Simulation summary

| Compound | Theory | Remark | Inverse interface capacitance with frozen ions [m²/F] | Added equivalent oxide thickness with frozen ions [Å] |
|---|---|---|---|---|
| SiO2(001) (I-42d) grown on Cu(100) | r²SCAN+rVV10 | an idealized interface; this method failed its lab check | -3.7 | -1.3 |